Formula  Symmetry  System  Functional  Result
β-SrCN2  R-3m  (11-20) surface, 3.9 Å film  N12-SX  calculated Eg^dir 4.068 eV
B2 TiRu  Pm-3m, #221  -  DFT-r2SCAN  temperature coefficient of resistance (TCR) at 300 K 0.40 % per K; 77 K resistivity 0.47 μΩ·cm; ρ_wire (8 nm, 300 K, best of three axes) 26 μΩ·cm; current-weighted average electron MFP ⟨ℓ⟩ at 300 K 38 nm; τ_Drude (300 K) 42 fs; electronic thermal conductivity LσT at 300 K (Wiedemann–Franz) 140 W/(m K)
monoclinic Rh₁₆Pt₇Ge  Cm, #8  (100) surface  DFT-r2SCAN  surface energy σ 2.39 J m⁻²
orthorhombic TiNbCu₄Al₂  Pmm2, #25  -  SevenNet-l3i5 (machine-learned potential)  lowest Γ-point phonon frequency excluding acoustic modes (imaginary reported as negative) 85.97 cm^-1
rhombohedral CdAlSbSe  R3m, #160  -  derived from AMSET without the carriers' screening of phonons (r2SCAN's bands fitted to HSE06's, with spin-orbit coupling), and from the phonons' Boltzmann equation (r2SCAN+rVV10)  maximum p-type thermoelectric figure of merit at 600 K (κL scaled from 300 K) 0.103
cubic Fr₂LiCmBr₆  Fm-3m, #225  -  r2SCAN+rVV10  VBM offset between the two spin channels 0.14 eV; CBM offset between the two spin channels 0.96 eV
orthorhombic SrNiZn₂Ga  Imm2, #44  -  DFT-r2SCAN  absorption cross section per unit volume of a small sphere in water from 400 to 700 nm 22 μm²/μm³; absorption cross section per unit volume of a small sphere in water from 700 to 1350 nm 5.9 μm²/μm³
orthorhombic Sr₂MnMoN₄  Pmmn, #59  -  r2SCAN shifted to the HSE06 gap  refractive index n along [100] at λ = 589 nm 2.81; index of refraction along b at a wavelength of 589 nm 3.05; RI at 589 nm (along c) 2.69